First-principles data

AM05 run on LaCuO3 (R-3c) finished: DOS within ~0.2 eV of E_F = 0.283 states/eV per atom
HISS run on 4H-Ag (P63/mmc) finished: DOS within ~0.2 eV of E_F = 0.230 states/eV per atom, avg. Fermi velocity v_F = 15.41 10⁵ m/s
HISS run on Co (cobalt) (P6/mmm) (remark: doubtful: the cells may be in different spin or electronic states, so their differences needn't come from the stated change) finished: DOS within ~0.2 eV of E_F = 0.431 states/eV per atom, spin polarization ratio near the Fermi energy = -55.28 %, largest atomic spin magnetic moment = 2.094 μB [experiment: Co (phase not stated): ordered moment 1.71 μB (for Co, net of 3d and 4s parts, neutron diffraction)]
PBEsol run on TaNb₂Mo₃(110) surface (P4/mmm), 6.8 Å film finished: DOS within ~0.2 eV of E_F = 1.116 states/eV per atom
MS-PBEl run on NiCu₂Sn₂ (P-6m2) finished: DOS within ~0.2 eV of E_F = 0.250 states/eV per atom
PBEsol run on TaMo₈ (I4/mmm), at 4.5 GPa finished: DOS within ~0.2 eV of E_F = 0.517 states/eV per atom
HSE06 run on LaAuZn₂In (I-4m2) finished: DOS within ~0.2 eV of E_F = 0.546 states/eV per atom
HSEsol+SOC run on Ni₂AgIn₂, (0001) film, about 10 Å thick (on the ordered crystal's own axes), with Bi for the outermost In finished: DOS within ~0.2 eV of E_F = 0.377 states/eV per atom